{"formula": "PaC", "sg": "Fm-3m", "xc": "Eliashberg theory (on r2SCAN's linear response, with PBEsol's spin-orbit correction)", "Sommerfeld constant from r2SCAN with any spin-orbit coupling correction included [mJ/(mol K²)]": 5.75, "superconducting transition temperature from anisotropic Eliashberg theory in r2SCAN, including any correction for spin-orbit coupling [K]": 7.2, "electron-phonon coupling constant": 0.63, "Tc (iso. Eliashberg, r2SCAN, incl. any SOC correction) [K]": 5.4, "superconducting gap variation across the Fermi surface (r2SCAN, SOC-corrected where applicable) [%]": 82, "clean-limit λL (r2SCAN, SOC-corrected where applicable) [nm]": 46}
{"formula": "LaPdNiP2", "sg": "I-4m2, no. 119", "xc": "LDA", "volume per atom [Å³ per atom]": 15.8}
{"formula": "NbRhPtZn", "sg": "I-4m2", "xc": "r²SCAN", "density of states at the Fermi level with spin-orbit coupling [per eV per atom]": 0.33, "SOC-corrected cohesive energy [eV/atom]": 5.19}
{"formula": "SmIrSb", "sg": "Pnma, no. 62", "xc": "r²SCAN", "ratio of absorption cross-section to particle volume for a small sphere suspended in water at wavelengths of 400 to 700 nm [μm²/μm³]": 15, "ratio of absorption cross-section to particle volume for a small sphere suspended in water at wavelengths of 700 to 1350 nm [μm²/μm³]": 7.4}
{"formula": "Cu3ZnCr8Se16", "sg": "R3m, no. 160", "case": "calculated at 300 K", "xc": "r²SCAN", "cutoff frequency for 50% of the phonon heat transport in 100 nm grains [cm-1]": 60, "cutoff frequency for 90% of the phonon heat transport in 100 nm grains [cm-1]": 123}
{"formula": "KNaGeO3", "sg": "Pna21, no. 33", "case": "calculated at 300 K", "xc": "r²SCAN", "cutoff frequency for 50% of the phonon heat transport in 100 nm grains [cm-1]": 57, "cutoff frequency for 90% of the phonon heat transport in 100 nm grains [cm-1]": 358}
{"formula": "TaCr2", "sg": "Fd-3m, no. 227", "xc": "r²SCAN", "SC gap [meV]": 1.2, "relative width of the superconducting gap distribution [%]": 26, "London magnetic penetration depth [nm]": 62, "ξ [nm]": 30, "electronic specific heat coefficient γ including electron-phonon enhancement [mJ/(K² mol of formula units)]": 11, "total DOS at the Fermi level (both spins) [per eV per atom]": 0.91}
{"formula": "LaAuSn", "sg": "P63mc", "xc": "r2SCAN with spin–orbit coupling", "remark": "The undoped crystal's own electrons and holes change the coefficient by 10 μV/K or more up to 10²⁰ per cm³ at 300 K, up to 10²⁰ at 600 K and up to 10²⁰ at 900 K, and the second set's often at heavier doping and lower temperature too. Those values, of which some even have their sign reversed, hang on the overlap, and on giving electrons and holes the same relaxation time. r2SCAN can close a real gap", "intrinsic σ/τ at 300 K [×10¹⁸ per Ω m s]": 13, "intrinsic σ/τ at 600 K [×10¹⁸ per Ω m s]": 18, "intrinsic σ/τ at 900 K [×10¹⁸ per Ω m s]": 24}
{"formula": "FeVCl6", "sg": "C2/c", "xc": "r2SCAN+U+rVV10", "magnetization M [μB per atom]": 0.00}
{"formula": "Cr4Ni", "sg": "Fmmm, no. 69", "xc": "r²SCAN", "3d-projected electron count per Cr site in the occupied bands": 5.1, "occupied Cr 3d band centre relative to EF [eV]": -2.47, "3d-projected electron count per Ni site in the occupied bands": 8.8, "occupied Ni 3d band centre relative to EF [eV]": -2.01}
{"formula": "Mg2CuAuAs2", "sg": "Pm, no. 6", "xc": "HSE", "calculated E_gap [eV]": 0.00}
{"formula": "γ-Y2Si2O7", "case": "Al_Si", "xc": "r2SCAN with HSE06 band edges", "remark": "further charges may be stable", "300 K emission peak width (FWHM) for capture of a CBM electron by the 0 charge state [eV]": 0.67}
{"formula": "fluorite-type PtAl2", "sg": "Fm-3m, no. 225", "xc": "PBEsol with spin–orbit coupling", "SC gap [meV]": 0.041, "London magnetic penetration depth [nm]": 31, "ξ [nm]": 3500, "electronic specific heat coefficient γ including electron-phonon enhancement [mJ/(K² mol of formula units)]": 3.9, "total DOS at the Fermi level (both spins) [per eV per atom]": 0.40, "ħΩ_p [eV]": 7.5}
{"formula": "NaSr2IrO6", "sg": "P21/c", "xc": "r²SCAN", "magnitude of the Ir spin magnetic moment with spin-orbit coupling [μ_B]": 0.68}
{"formula": "YCuTeS", "sg": "P21/c, no. 14", "xc": "r²SCAN", "formation energy relative to the convex hull [meV/atom]": 35, "cohesive energy [eV/atom]": 4.66, "ρ [g/cm3]": 5.96, "heat of formation with spin-orbit effects included [eV/atom]": -1.345}
{"formula": "YWN3", "sg": "P21/m, no. 11", "case": "O_N, 2e (0.07, 0.25, 0.65)", "xc": "r2SCAN with HSE06 band edges", "remark": "further charges may be stable", "unpaired electron count at charge +1": 0.00, "unpaired electron count at charge 0": 1}